Calculated properties

With SevenNet-0 (machine-learned potential), we obtain for GeZr3O8 [Pmm2] a volume of the unit cell (Z = 1) of 138.9 Å³.

Calculations on Ta2CrRbO7 [Pmc21, orthorhombic] with PBE+U yield a volume of the unit cell of 310.6 Å³, a number of atoms in the cell of 22 and a volume per atom of 14.12 Å³.

Calculations on PdMn [P-6m2, hexagonal] with PBEsol (remark: not the ground state) yield a volume of the unit cell (Z = 1) of 29.03 Å³ and a volume per atom of 14.52 Å³.

With r2SCAN+rVV10, we obtain for ThPbF6 [C2, monoclinic] a volume of the unit cell (Z = 6) of 661.4 Å³.